Calculated properties

## PuKTe4 (space group P4/nbm, No. 125)
r²SCAN+rVV10 results
E above hull: 0.0 meV/atom
cohesive energy (E_coh): 3.44 eV/atom
volumetric mass density: 6.41 g/cm^3
E_form (SOC): -0.977 eV/atom

## CeAg2RbCl8 (space group P-1, No. 2)
r²SCAN+rVV10 results
E above hull: 80 meV/atom
cohesive energy (E_coh): 3.40 eV/atom
volumetric mass density: 3.60 g/cm^3

## NiK2Cl2F2 (space group C2/m, No. 12)
r²SCAN+U results
E above hull: 57 meV/atom
volumetric mass density: 2.88 g/cm^3

## C16H24Mn3N22O10 (space group P-1, No. 2)
r²SCAN+rVV10 results
E above hull: 265 meV/atom
cohesive energy (E_coh): 4.62 eV/atom
volumetric mass density: 1.93 g/cm^3

## PaRb2CsS4 (space group C2/m, No. 12)
r²SCAN+rVV10 results
E above hull: 3 meV/atom
cohesive energy (E_coh): 4.40 eV/atom
volumetric mass density: 4.40 g/cm^3
E_form (SOC): -1.708 eV/atom

## C2H4ONF (space group P-1, No. 2)
r²SCAN+rVV10 results
E above hull: 204 meV/atom
cohesive energy (E_coh): 4.37 eV/atom
volumetric mass density: 1.66 g/cm^3

## La2AcPuO8 (space group P2/m)
DFT (r2SCAN) results
E above hull: 43 meV/atom
cohesive energy (E_coh): 6.37 eV/atom
volumetric mass density: 7.98 g/cm^3
E_form (SOC): -3.302 eV/atom

## Mo2PuNaO8 (space group I-4, No. 82)
r²SCAN+U results
E above hull: 0.0 meV/atom
volumetric mass density: 6.11 g/cm^3

## Np2SrCsO7 (space group C2/m, No. 12)
r²SCAN+U results
E above hull: 79 meV/atom
volumetric mass density: 6.74 g/cm^3

## C12H22Au2Cl6F4P2 (space group C2/m, No. 12)
r²SCAN+rVV10 results
E above hull: 184 meV/atom
cohesive energy (E_coh): 3.93 eV/atom
volumetric mass density: 2.61 g/cm^3
E_form (SOC): -0.385 eV/atom

## Na3Tl3CoF8 (space group R-3m)
r²SCAN+U results
E above hull: 55 meV/atom
volumetric mass density: 5.95 g/cm^3
E_form (SOC): -2.336 eV/atom

## SnTeS4 (space group P2/m, No. 10)
r²SCAN+rVV10 results
E above hull: 57 meV/atom
cohesive energy (E_coh): 3.25 eV/atom
volumetric mass density: 4.33 g/cm^3
E_form (SOC): -0.193 eV/atom

## ZrAgNaTe3 (space group P21/m, No. 11)
r²SCAN+rVV10 results
E above hull: 0.0 meV/atom
cohesive energy (E_coh): 3.83 eV/atom
volumetric mass density: 5.98 g/cm^3
E_form (SOC): -0.856 eV/atom

## TiSeO3F2 (space group P21/c, No. 14)
r²SCAN+rVV10 results
E above hull: 0.0 meV/atom
cohesive energy (E_coh): 4.95 eV/atom
volumetric mass density: 3.70 g/cm^3

## InSrAs (space group P3m1, No. 156)
r²SCAN+rVV10 results
E above hull: 97 meV/atom
cohesive energy (E_coh): 3.41 eV/atom
volumetric mass density: 5.18 g/cm^3

## RhBiS (space group P213, No. 198)
DFT (r2SCAN) results
E above hull: 0.0 meV/atom
cohesive energy (E_coh): 4.05 eV/atom
volumetric mass density: 9.67 g/cm^3
E_form (SOC): -0.458 eV/atom
measured: density 9.88 g/cm³ (pyrite-type derivative, 298 K, X-ray density)